Computed values

Calculations on PHSF<sub>2</sub> [P2<sub>1</sub>/c, #14] with r²SCAN+rVV10 yield an electric field gradient V<sub>zz</sub> at P of -11.0 ×10²¹ V/m², a η<sub>Q</sub>(P) of 0.62, an electric field gradient V<sub>zz</sub> at H of 1.69 ×10²¹ V/m², a η<sub>Q</sub>(H) of 0.01, a magnitude of the H quadrupole coupling constant of 0.117 MHz and a highest zero-field quadrupole resonance frequency of the H nuclei of 0.088 MHz.
With r²SCAN, we obtain for CaPd<sub>2</sub>Zn<sub>3</sub> [P6/mmm, #191] an electric field gradient V<sub>zz</sub> at Ca of 4.70 ×10²¹ V/m², a η<sub>Q</sub>(Ca) of 0.00, a magnitude of the Ca quadrupole coupling constant of 4.63 MHz, a highest zero-field quadrupole resonance frequency of the Ca nuclei of 0.993 MHz, an electric field gradient V<sub>zz</sub> at Pd of 0.78 ×10²¹ V/m² and a η<sub>Q</sub>(Pd) of 0.00.